First-principles data

## HfTi2O6 (Pbcn)
HSE06 results
electronic dielectric constant: 5.24
lowest zone-centre optical mode frequency: 69 cm-1
ω_max(Γ) with LO–TO splitting: 900 cm-1

## Sc3PtC4 (Immm)
r²SCAN results
bulk modulus B: 194 GPa

## NbSe2Cl2, freestanding sheet
GW (G0W0@r2SCAN) results
calculated lowest direct bandgap: 3.043 eV

## Ta13ZnC14 (R-3)
r²SCAN results
calculated energy band gap: 0.00 eV

## FeZrO4 (Pc)
r2SCAN+U results
density: 5.41 g/cm³

## PSe2 (C2)
r2SCAN+D3(BJ) results
remark: without LO-TO splitting
highest-frequency Γ mode without LO–TO splitting: 397 cm-1

## Rb2AgCl3 (Pnma), (001) surface, ending in Rb over Cl, from the bulk band edges
r2SCAN+rVV10 results
surface ionization energy: 5.41 eV

## Hf2TaCo2 (Immm)
r²SCAN results
Vzz at the Hf nucleus: -8.74 ×10²¹ V/m²
(Vxx − Vyy)/Vzz at the Hf site: 0.98
magnitude of the Hf quadrupole coupling constant: 712 MHz
highest NQR transition frequency for Hf: 137 MHz
Vzz at the Ta nucleus: 31.1 ×10²¹ V/m²
(Vxx − Vyy)/Vzz at the Ta site: 0.19

## Sr2NBr (R-3m)
r²SCAN results
vibrational frequency with the highest IR intensity: 245 cm-1
integrated molar absorption coefficient of the strongest IR band: 1824 km/mol
combined IR intensity of all vibrational modes: 2407 km/mol
maximum polar-mode LO frequency ωLO: 439 cm-1

## Sc3AuGa3Si2 (P-62m)
PET-OMat-S (machine-learned potential) results
bulk modulus B: 89 GPa

## Al2CO (R-3m)
r²SCAN results
energy above the convex hull: 85 meV/atom
E_coh: 5.83 eV per atom
density: 3.44 g/cm³
experiment: Al2CO (wurtzite type, P63mc): density = 3.09 g/cm³ (X-ray density, x-ray diffraction)

## KCr3O8 (C2/m)
r2SCAN+U shifted to the HSE06 gap results
principal refractive index at 589 nm (axis inclined 17° to c): 2.17
real part of the refractive index at 589 nm with the electric field 24° off the a axis: 2.23
principal refractive index at 589 nm approximately along b*: 2.26

## Sb3O7F (100) surface (Cmmm), outermost layer 2 O, subsurface Sb3O3F
r²SCAN results
surface energy: 0.74 J/m²

## (VO)3(AsO4)2·2H2O (P-1)
r2SCAN+U results
Pugh's ratio B/G: 1.58
longitudinal sound velocity: 6.31 km/s
vt: 3.69 km/s
average sound speed v_avg: 4.09 km/s
Debye temperature: 555 K
lower limit of lattice thermal conductivity: 1.6 W m-1 K-1

## P2/c GdTaO4 (001) covered by Pm-3m SrTiO3 (110)
r2SCAN+rVV10 with HSE06 band edges results
remark: 4f levels left out
valence-band edge of SrTiO3 above that of GdTaO4: 0.735 eV
conduction-band edge of SrTiO3 above that of GdTaO4: -1.53 eV

## CaAu6Ga3 (P1)
r²SCAN results
mean Bader charge on calcium atoms: 1.50 e
mean Bader charge on gold atoms: -0.58 e
mean Bader charge on gallium atoms: 0.66 e

## Ca3Cu7Ge4 (Imm2)
r²SCAN results
absorption cross section per unit volume of a small sphere in water from 400 to 700 nm: 16 μm²/μm³
absorption cross section per unit volume of a small sphere in water from 700 to 1350 nm: 5.4 μm²/μm³

## Y2Pt2O7 (Fd-3m)
r²SCAN results
Vzz at the Y nucleus: -9.72 ×10²¹ V/m²
(Vxx − Vyy)/Vzz at the Y site: 0.00

## CuTiTeO5 (P-1)
r2SCAN+rVV10 results
net magnetization: 0.00 μB/atom

## alpha-V2O5 (Pmmn), biaxially strained by +3% in the (100) plane, cell otherwise fixed
r2SCAN+D3(BJ) results
lowest Γ-point phonon frequency excluding acoustic modes (imaginary reported as negative): 71.19 cm-1
⟨ε∞⟩: 4.968
zero-frequency electronic refractive index (directional average): 2.229
experiment: unstrained V2O5 (Pmmn): electronic permittivity = 4, refractive index = 2.42

## Zn3Cd (R-3m)
r²SCAN results
direction-averaged Drude plasma frequency: 10.50 eV
free-carrier plasma energy in the ab plane: 11.27 eV
Drude plasma energy ħω_p along the c axis: 8.752 eV
orientation-averaged ρλ product: 7.109 10⁻¹⁶ Ω m²
basal-plane ρλ: 6.183 10⁻¹⁶ Ω m²
(ρλ)_c: 10.15 10⁻¹⁶ Ω m²

## KCaBe2(BO3)2F (P-31c), T/K = 600
r²SCAN results
median mean free path of heat-carrying phonons: 2.2 nm
median speed of heat-carrying phonons: 3.2 km/s
median lifetime of heat-carrying phonons: 0.95 ps

## Rb4Th2(P2Se6)3 (P-1), N atom occupying a Se lattice site, on the 2i (0.11, 0.27, 0.83) site
r2SCAN+rVV10 with HSE06 band edges results
0–0 transition energy for electron capture starting from charge state 0: 1.66 eV
Franck–Condon shift for electron capture at charge 0: 0.59 eV
mean energy of the phonons coupled to electron capture by a center of charge 0: 26 meV
classical barrier for electron capture by multiphonon emission at a center of charge 0: 0.48 eV
PL peak position for radiative electron capture by the 0 charge state: 1.07 eV
luminescence band width at room temperature for capture of an electron by the defect with charge 0: 0.43 eV

## Sr2P7I (P2_13)
r2SCAN+rVV10 results
electron band mass: 3.60 m0